DFT results

When alpha-Ta₅Si₃ is calculated with r2SCAN, the net magnetic moment is 0.00 μB/formula unit. When Hf2TiVO8 (Cmm2) is calculated with PBEsol (remark: another spin order may be lower), the total spin moment is 1.00 μB per formula unit. We ran r2SCAN+rVV10 on Pb(BF₄)₂ (P4̄) and found that its magnetic moment is 0.00 μB per formula unit. We ran PBE+U on Sr₅V₂SbO₁₀ (Cm) (remark: another spin order may be lower) and found that its magnetic moment per formula unit is 3.01 μB. We ran r2SCAN on ZrTiCr₂N₄ (P2/m) (remark: doubtful; another spin order may be lower) and found that its total spin moment is 4.07 μB/formula unit. We ran PBE on LiCrSe2 (I41/amd) and found that its magnetic moment is 3.0 μB per formula unit. When KCuP₂Se₅ (P2₁/c) is calculated with r2SCAN+rVV10, the magnetic moment is 0.00 μB per formula unit. We ran PBE+U on BaCoC2O6 (C2/m) and found that its total spin moment is 0.00 μB per formula unit. When FeNi₂S₄ (C2/m) is calculated with LDA, the net magnetic moment is 0.14 μB/formula unit. We ran r2SCAN on LaBe₂H₇ (Pc) and found that its magnetic moment per formula unit is 0.00 μB. When Li3NbS4 (I-42m) is calculated with HSE06, the net moment per formula unit is 0.00 μB. We ran r2SCAN on Ac₂Mn₂As₂O₃ (I4/mmm) and found that its total magnetic moment is 7.99 μB/formula unit. When In2TeO6 (P321) is calculated with r2SCAN, the net magnetic moment per f.u. is 0.00 μB. We ran r2SCAN on TmHg (Pm3̄m) (remark: other calculations of this phase find no net moment) and found that its magnetic moment is 1.49 μB/formula unit. When MgPt₄Sn₇ (I4̄2m) is calculated with PBEsol, the net magnetic moment is 0.00 μB per formula unit. We ran r2SCAN on LiCo3Al2O8 (R3m) and found that its net moment is 0.01 μB/formula unit. When Nb₅Fe (C2/m) is calculated with HSE06 (remark: another spin order may be lower), the net magnetic moment is 0.79 μB per formula unit. When Ti₂TaRe₃ (P4/mmm) is calculated with r2SCAN, the total magnetic moment is 0.00 μB per formula unit. We ran r2SCAN+rVV10 on Lu₂HgTe₄ (P2/m) and found that its total magnetic moment per formula unit is 0.00 μB. We ran HSE06 on Ti₃V₂O₉ (C2/c) and found that its magnetic moment per formula unit is 0.00 μB. We ran r2SCAN on Sc₃Zr₂Co₂ (C2/m) and found that its magnetic moment per formula unit is 0.00 μB. When LiAl(CO₃)₂ (C2/c) is calculated with r2SCAN+rVV10, the magnetic moment per formula unit is 0.00 μB. When Sc₄B₃C (Cmcm) is calculated with r2SCAN (remark: the magnetic order is undecided), the net magnetic moment is 0.50 μB/formula unit. We ran r2SCAN on CaZnTl (P6̄m2) and found that its total spin moment per formula unit is 0.00 μB. We ran r2SCAN+rVV10 on TiNbGe₄ (F222) and found that its total magnetic moment is 0.00 μB/formula unit. When TiNi₄Ir (F4̄3m) is calculated with r2SCAN, the magnetic moment per formula unit is 1.61 μB. When CdZnSeS (R3m) is calculated with r2SCAN, the net magnetic moment is 0.00 μB per formula unit. When Ba₃La₃Cu₆O₁₄ (Fmm2) is calculated with r2SCAN+rVV10 (remark: the magnetic order is undecided), the total magnetic moment is 0.00 μB per formula unit. We ran r2SCAN+U on K₁₄Co₈O₂₃ (C2/m) and found that its magnetic moment is 0.00 μB/formula unit. When MgCd2S3 (Cmc21) is calculated with HSE06, the total magnetic moment is 0.00 μB/formula unit. When Zr₁₈FeCo₄Si₄ (Pm) is calculated with PBE (remark: another spin order may be lower), the total magnetic moment per formula unit is 1.13 μB. We ran r2SCAN on Co₃RhFe₂Ga₂ (Fmmm) (remark: another spin order may be lower) and found that its total spin moment is 10.07 μB per formula unit.